At the r2SCAN+U level, LaZnFe2O6 (Pm) shows a mh* along [101] of 0.25 m_0, an effective mass of holes at an angle of 2° to [10−1] of 2.0 m_0 and a mh* (∥ b) of 3.7 m_0.
According to r2SCAN+rVV10, C14H13NO7 (P21) has a mh* (∥ b) of 7.2 m_0.
According to r²SCAN, TlSr2SbO6 (P21/c) has a mh* (∥ b) of 3.1 m_0, a mh at 6° to [001] of 3.2 m_0 and a hole mass 6° off the bc-plane normal of 4.3 m_0.
At the r²SCAN level, BaP4O11 (P21/c) shows a mh* (∥ b) of 6.8 m_0 and a mh* normal to the bc plane of 22 m_0.
According to r2SCAN+rVV10, CsLiTlCl3 (P21/m) has a mh* (∥ b) of 4.7 m_0, an effective mass of holes at an angle of 15° to [101] of 5.3 m_0 and an effective mass of holes at an angle of 17° to [10−1] of 27 m_0.
According to r²SCAN, Zr2TiPd4Sb4 (I-42m) has a mh* (ab plane) of 0.42 m_0.
According to r²SCAN, SrMo2O4(AsO4)2 (P21/c) has a hole mass 6° off the bc-plane normal of 6.8 m_0, a mh* (∥ b) of 10 m_0 and a mh at 6° to [001] of 19 m_0.
At the r2SCAN+rVV10 level, CdZn2AsI3 (Pm) shows a mh* (∥ b) of 0.19 m_0, an effective mass of holes at an angle of 8° to [10−1] of 1.9 m_0 and an effective mass of holes at an angle of 3° to [101] of 2.2 m_0.
According to r²SCAN, BiV3O9 (C2221) has an effective hole mass parallel to a of 2.0 m_0, a mh* (∥ b) of 2.6 m_0 and a hole eff. mass (c direction) of 32 m_0.
According to r2SCAN+rVV10, Ba(OH)2·3H2O (Pnma) has a hole eff. mass (c direction) of 7.7 m_0, a mh* (∥ b) of 9.8 m_0 and an effective hole mass parallel to a of 14 m_0.
At the r²SCAN level, indium tellurate (P42/mnm) shows a mh* (ab plane) of 1.9 m_0 and a hole eff. mass (c direction) of 2.4 m_0.
According to r2SCAN+rVV10, GaBrF (P-1) has an effective mass of holes at 6° to the b-axis of 0.89 m_0, an effective mass of holes at an angle of 7° to [10−1] of 8.6 m_0 and an effective mass of holes at an angle of 18° to [1−11] of 13 m_0.